First-principles data

We ran r2SCAN+U on CrMoO$_{4}$ (space group P-42$_{1}$m) and found that its unit cell volume is 127.3 Å³, its number of formula units Z is 2 and its volume per atom is 10.61 Å³.

We ran DFT (PBEsol) on Sn$_{2}$PbSi (space group R3m) and found that its unit cell volume (hexagonal axes, Z = 6) is 772.2 Å³.

When L12 ZrPt$_{3}$ is calculated with r2SCAN+D3(BJ), the unit cell volume is 64.19 Å³ and the number of atoms in the cell is 4.

When Sr$_{2}$FeO$_{2}$Cl$_{2}$ (space group I4/mmm) is calculated with DFT (PBEsol), the unit cell volume (14 atoms) is 240.0 Å³.

We ran DFT-LDA on Nowotny–Juza LiZnP and found that its unit cell volume is 175.4 Å³ and its number of formula units Z is 4.

We ran PET-OMAD-S (machine-learned potential) on HfZrAg2Cu2Al2 (space group P-4m2) and found that its unit cell volume is 128.7 Å³ and its number of formula units Z is 1.

When PbAgBi (space group P6$_{3}$mc) is calculated with DFT (r2SCAN), the unit cell volume is 170.2 Å³, the number of formula units Z is 2 and the volume per atom is 28.36 Å³.

When rocksalt PbTe is calculated with MS2, the unit cell volume (8 atoms) is 266.4 Å³.

When Mg$_{3}$HgSe$_{2}$Te$_{2}$ (space group Amm2) is calculated with hybrid DFT (HSE06), the unit cell volume is 486.4 Å³ and the number of formula units Z is 2.

When In6PBi4Sb (space group P3m1) is calculated with LAK, the unit cell volume is 461.7 Å³, the number of formula units Z is 1 and the volume per atom is 38.47 Å³.

We ran PET-OMat-S (machine-learned potential) on VNi (space group P4/nmm) and found that its unit cell volume is 48.16 Å³, its number of atoms in the cell is 4 and its volume per atom is 12.04 Å³.

We ran DFT (r2SCAN) on AlTaO4 (space group I41/a) and found that its unit cell volume is 229.9 Å³, its number of atoms in the cell is 24 and its volume per atom is 9.580 Å³.

We ran DFT (r2SCAN) on PtSi$_{2}$O$_{6}$ (space group I4/mmm) and found that its unit cell volume is 571.3 Å³ and its number of atoms in the cell is 36.

We ran PET-OMAD-S+D3(BJ) (machine-learned potential) on orthorhombic LaTaO$_{4}$ and found that its unit cell volume (Z = 4) is 330.6 Å³ and its volume per atom is 13.77 Å³.

We ran MACE-MPA-0 (machine-learned potential) on In$_{2}$AsSb (space group P3m1) and found that its unit cell volume is 131.5 Å³ and its number of atoms in the cell is 4.

We ran PET-OMat-S (machine-learned potential) on Fe2Co2Cu5Au3 (space group Cm) and found that its unit cell volume is 321.5 Å³ and its number of formula units Z is 2.

When PbTiO$_{3}$ (space group C2/m) is calculated with DFT (PBEsol), the unit cell volume is 272.4 Å³ and the number of formula units Z is 4.

We ran r2SCAN+rVV10 on BaSr3Cl8 (space group I4/mmm) and found that its unit cell volume is 697.0 Å³ and its number of atoms in the cell is 24.

When Rb(H$_{2}$)(SeH) (space group Pmc2$_{1}$) is calculated with r2SCAN+rVV10, the unit cell volume is 216.6 Å³, the number of atoms in the cell is 10 and the volume per atom is 21.66 Å³.

We ran r2SCAN+rVV10 on FePO4 (space group Cmcm) and found that its unit cell volume (24 atoms) is 255.8 Å³ and its volume per atom is 10.66 Å³.

We ran DFT (PBE) on AgCuGeTe3 (space group Cm) and found that its unit cell volume (Z = 2) is 356.6 Å³.

When CaO$_{3}$ (space group Pmm2) is calculated with PBE+D3(BJ), the unit cell volume is 43.96 Å³ and the number of formula units Z is 1.

We ran PET-MAD (a learned potential that was trained on r2SCAN), at its own relaxed structure and not DFT's on orthorhombic PtSi (space group Pnma) and found that its unit cell volume is 121.3 Å³ and its number of formula units Z is 4.

When Pb$_{2}$Sn$_{2}$SSe$_{3}$ (space group Pmm2) is calculated with DFT (r2SCAN), the unit cell volume is 223.8 Å³ and the number of formula units Z is 1.

We ran r2SCAN+rVV10 on C$_{6}$H$_{12}$PN$_{3}$S (space group R3m) and found that its unit cell volume (hexagonal axes) is 600.3 Å³, its number of formula units Z is 3 and its volume per atom is 8.700 Å³.

We ran PET-OMat-S (machine-learned potential) on FeCoAgPb (space group F-43m) and found that its unit cell volume is 268.5 Å³ and its number of formula units Z is 4.

When TaSnS$_{4}$ (space group P2/m) is calculated with DFT-LDA, the unit cell volume is 122.8 Å³, the number of atoms in the cell is 6 and the volume per atom is 20.47 Å³.

When LiHo(CN$_{2}$)$_{2}$ (space group C2/m) is calculated with r2SCAN+rVV10, the unit cell volume (16 atoms) is 198.1 Å³.

We ran DFT (r2SCAN) on CaBe2P2 (space group P-3m1) and found that its unit cell volume is 80.10 Å³ and its number of formula units Z is 1.

When BaSrCd$_{4}$N$_{4}$ (space group C2/m) is calculated with DFT (PBEsol) (remark: doubtful: it relaxed to a cell whose proportions differ from the given one's by over 8%), the unit cell volume (20 atoms) is 336.0 Å³.

We ran hybrid DFT (HSE06) on Ag$_{2}$CoAl$_{3}$ (space group P4/mmm) and found that its unit cell volume (6 atoms) is 88.32 Å³.

We ran DFT (r2SCAN) on Mg$_{2}$AlC (space group R-3m) and found that its unit cell volume (hexagonal axes, 24 atoms) is 388.1 Å³.